With HSE06, we obtain for Au₂Ge₂BiSb [No. 6] a volume of the unit cell of 136.2 Å³ and a number of formula units Z of 1. With r2SCAN, we obtain for LaSc₃O₆ [No. 19] a volume of the unit cell of 1030 Å³ and a number of atoms in the cell of 80. Calculations on La2Pt3AuSi4 [Amm2] with PET-OMat-S (machine-learned potential) yield a volume of the unit cell (20 atoms) of 385.8 Å³. Calculations on InAlO₃ [No. 12] with rVV10 yield a volume of the unit cell (Z = 4) of 240.2 Å³. Calculations on Mo4O9F3 [R3] with r2SCAN yield a volume of the unit cell (hexagonal axes, 48 atoms) of 669.1 Å³ and a volume per atom of 13.94 Å³. With r2SCAN+SOC, we obtain for WRu₂Si [No. 123] a volume of the unit cell (Z = 1) of 53.85 Å³. With r2SCAN+U, we obtain for Tl₂PbNiF₆ [No. 59] a volume of the unit cell of 344.0 Å³ and a number of formula units Z of 2. With HSE06, we obtain for CsRb2Ag3Sb2 [R-3m] a volume of the unit cell (hexagonal axes, Z = 3) of 860.4 Å³ and a volume per atom of 35.85 Å³.